DFT results

At the r2SCAN level, S3 Se2 Te1 Zn6 (P-4m2, tetragonal) shows a lowest zone-center optical phonon frequency (negative if imaginary) of 46.16 cm-1, a κ<sub>l</sub>,avg (300 K) of 13.00 W/(m K), a lattice thermal conductivity perpendicular to the c axis at room temperature of 14.44 W/(m K), a c-axis phonon thermal conductivity κ<sub>ph</sub> at room temperature of 10.11 W/(m K) and a direction-averaged lattice contribution to the thermal conductivity at room temperature with every element isotopically pure of 13.54 W/(m K).
According to PBEsol, Hg1 Mg1 S2 (P-4m2, tetragonal) (under 1 GPa) has a lowest zone-center optical phonon frequency (negative if imaginary) of 50.09 cm-1, a κ<sub>l</sub>,avg (300 K) of 2.637 W/(m K), a lattice thermal conductivity perpendicular to the c axis at room temperature of 3.151 W/(m K), a c-axis phonon thermal conductivity κ<sub>ph</sub> at room temperature of 1.608 W/(m K) and a direction-averaged lattice contribution to the thermal conductivity at room temperature with every element isotopically pure of 2.664 W/(m K).
At the r2SCAN level, Al1 As3 B1 Ga1 (Imm2, orthorhombic) shows a lowest zone-center optical phonon frequency (negative if imaginary) of 85.19 cm-1, a κ<sub>l</sub>,avg (300 K) of 34.40 W/(m K) and a direction-averaged lattice contribution to the thermal conductivity at room temperature with every element isotopically pure of 35.16 W/(m K).
According to PBEsol, Sc4C2SSe (P-6m2) has a lowest zone-center optical phonon frequency (negative if imaginary) of 110.8 cm-1.
At the rVV10 level, Bi4 Se1 Te5 (R-3m, rhombohedral) (ε_[1-100] = -1.6%, uniaxial) shows a lowest zone-center optical phonon frequency (negative if imaginary) of 17.34 cm-1.
At the MACE-MPA-0 (machine-learned potential) level, Ag2 Ge1 Te4 Zn1 (I-42m, tetragonal) shows a lowest zone-center optical phonon frequency (negative if imaginary) of 34.54 cm-1.
At the HSE06 level, InGaAl2Sb2As2 (Cm) (+2.4% uniaxial strain along [010]) shows a lowest zone-center optical phonon frequency (negative if imaginary) of 45.71 cm-1.
At the HISS level, delafossite CuInO<sub>2</sub> (ε_[11-20] = -1.5%, uniaxial) shows a lowest zone-center optical phonon frequency (negative if imaginary) of 128.3 cm-1.
At the PBEsol level, UPtGa (P-62m) shows a lowest zone-center optical phonon frequency (negative if imaginary) of 65.27 cm-1.
At the PET-OMAD-S (machine-learned potential) level, Al2 As1 Sb1 (P-4m2, tetragonal) (+2.4% equibiaxial strain in (001)) shows a lowest zone-center optical phonon frequency (negative if imaginary) of 79.60 cm-1, a κ<sub>l</sub>,avg (300 K) of 35.08 W/(m K), a lattice thermal conductivity perpendicular to the c axis at room temperature of 37.48 W/(m K), a c-axis phonon thermal conductivity κ<sub>ph</sub> at room temperature of 30.28 W/(m K) and a direction-averaged lattice contribution to the thermal conductivity at room temperature with every element isotopically pure of 35.65 W/(m K).
According to MACE-MPA-0 (machine-learned potential), Mo1 Si4 Ti1 V2 (Pmm2, orthorhombic) has a lowest zone-center optical phonon frequency (negative if imaginary) of -128.6 cm-1.
At the r2SCAN level, La6 O2 Ti3 (I4/mmm, tetragonal) shows a lowest zone-center optical phonon frequency (negative if imaginary) of 43.24 cm-1.
At the r2SCAN level, tetragonal CuK4CsO2S (P4/mmm, tetragonal) (with the lattice vectors of RbK4CuO2S) shows a lowest zone-center optical phonon frequency (negative if imaginary) of 47.90 cm-1.
According to HISS+SOC, L12 TaRh3 (Pm-3m) (-2.4% uniaxial strain along [001]) has a lowest zone-center optical phonon frequency (negative if imaginary) of 130.6 cm-1.
According to PBEsol, LiTiRhPb (F-43m) (-0.5% uniaxial strain along [001]) has a lowest zone-center optical phonon frequency (negative if imaginary) of 164.8 cm-1, a mean high-frequency relative permittivity of 22.77 and a long-wavelength refractive index n<sub>∞</sub> averaged over polarisation directions of 4.772.
According to HSE06, C3 Hf1 Ti2 (Immm, orthorhombic) has a lowest zone-center optical phonon frequency (negative if imaginary) of 209.8 cm-1.
At the r²SCAN+D3(BJ) level, F1 H2 K3 (Immm, orthorhombic) (under 3 GPa) shows a lowest zone-center optical phonon frequency (negative if imaginary) of 109.7 cm-1, a mean high-frequency relative permittivity of 2.430 and a long-wavelength refractive index n<sub>∞</sub> averaged over polarisation directions of 1.559.
At the optPBE-vdW level, B2Cl3I3 (P-6) shows a lowest zone-center optical phonon frequency (negative if imaginary) of 30.25 cm-1.
According to PET-MAD-S 1.6+D3(BJ) (machine-learned potential), As8 Ga9 N1 (P31m, trigonal) (+0.8% equibiaxial strain in (10-10)) has a lowest zone-center optical phonon frequency (negative if imaginary) of 58.84 cm-1.
At the SOGGA level, HfNi3 (Pm-3m) shows a lowest zone-center optical phonon frequency (negative if imaginary) of 153.1 cm-1.
At the r²SCAN+D3(BJ) level, anatase TiO<sub>2</sub> shows a lowest zone-center optical phonon frequency (negative if imaginary) of 156.8 cm-1.
According to r²SCAN+D3(BJ), In1 S3 Si1 (P-31m, trigonal) has a lowest zone-center optical phonon frequency (negative if imaginary) of 58.50 cm-1.
According to BLYP, NiAs-type PtSn has a lowest zone-center optical phonon frequency (negative if imaginary) of 59.07 cm-1.
At the r2SCAN level, Al1 As3 Ga3 N1 (Pm, monoclinic) shows a lowest zone-center optical phonon frequency (negative if imaginary) of 57.58 cm-1.